Computed values

Task: estimate the hybrid DFT (HSE06) result for a Co substitutional on Ga in amorphous InGaZnO4 (averaged over sites) (remark: this method failed its lab check; a learned potential made the glass).
Answer: transition level ε(0/+1) measured from the VBM 0.76 eV, transition level ε(0/+1) measured down from the CBM 1.93 eV, transition level ε(-1/0) measured from the VBM 2.20 eV and transition level ε(-1/0) measured down from the CBM 0.49 eV

Task: estimate the DFT (r2SCAN) result for BaGe₄Rh₂S₆ (Pbca, No. 61) (temp. 300 K).
Answer: lattice thermal conductivity along the a axis within a single 100 nm grain 2.8 W/m-K, phonon thermal conductivity in the b direction inside one 100 nm grain 1.4 W/m-K and lattice contribution to the thermal conductivity along c within one grain of size 100 nm 2.3 W/m-K

Task: estimate the DFT (LDA) result for Mg2In (Pmmn).
Answer: N(E) within ~0.2 eV of EF 0.343 states/eV per atom

Task: estimate the r2SCAN+U result for CuO₄Y₂ (I4/mmm, No. 139).
Answer: E_above_hull 37 meV per atom and ρ 5.88 g/cm³

Task: estimate the r2SCAN+rVV10 result for S₃Tl₄ (P2₁/c, No. 14).
Answer: single-crystal elastic constant C44 6.7 GPa, single-crystal elastic constant C55 15.5 GPa, single-crystal elastic constant C66 7.5 GPa, single-crystal elastic constant C15 -1.6 GPa, single-crystal elastic constant C25 -4.3 GPa and single-crystal elastic constant C35 -0.4 GPa

Task: estimate the hybrid DFT (HSE06) result for AgO₈Ru₂Sr (C2/m, No. 12).
Answer: computed energy gap for one spin direction 2.23 eV

Q: What does r2SCAN+rVV10 give for In₃SnTe₆Y₂ (C2/m, No. 12)?
A: The g(EF) is 0.30 per eV per atom.

Q: What does r2SCAN+rVV10 with HSE06 band edges give for the CuNbO₃(021) (C2/m)/NaMgAs(101) (P4/nmm) heterojunction?
A: The valence band offset (CuNbO₃ relative to NaMgAs) is -1.64 eV and the conduction band offset (CuNbO₃ relative to NaMgAs) is -1.16 eV.

Task: estimate the DFT (r2SCAN) result for Bi₄MgO₈(101̄) surface (P1̄, No. 2) (terminated by Bi over O).
Answer: displacement of surface bismuth atoms away from the middle of the slab -0.14 Å

Task: estimate the DFT (r2SCAN) result for IrScZr₂ (Immm, No. 71).
Answer: average net Bader charge per Sc atom 1.47 e, average net Bader charge per Zr atom 0.57 e and average net Bader charge per Ir atom -2.61 e

Q: What does DFT (r2SCAN) give for PtSi₂Y (Immm, No. 71)?
A: The g(EF) is 0.22 per eV per atom.

Task: estimate the DFT (r2SCAN) result for AuNi₃Si₄Y₂ (P4̄m2, No. 115).
Answer: density of states at the Fermi energy including spin-orbit interaction 0.36 per eV per atom